Pb2TiO5 [Ima2, No. 46]
functional: r2SCAN
calculated VBM–CBM gap: 1.98 eV